compound & space group & case & functional & result \\
\hline
MgNiSi & I4/mmm & neutral Si vacancy, 30-atom cell & BEEF-vdW & electronic density of states near the Fermi level (within about 0.4 eV) 0.494 states/eV per atom \\
TaNbCo3Cu & R3m & Hf substituting for Ta, 1 in 4 & vdW-DF3-opt1 & electronic density of states near the Fermi level (within about 0.4 eV) 1.326 states/eV per atom \\
tetragonal Hf₂Ge & I4/mcm, #140 & titanium incorporated on the hafnium sublattice, 1 in 16 & r2SCAN & electronic density of states near the Fermi level (within about 0.4 eV) 0.398 states/eV per atom \\
orthorhombic TaWPd₆ & Cmmm, #65 & - & vdW-DF3-opt1 & electronic density of states near the Fermi level (within about 0.4 eV) 0.516 states/eV per atom; enthalpy of mixing ΔH_mix from the I4/mmm end members TaPd₃ and WPd₃ -5.390 meV/atom \\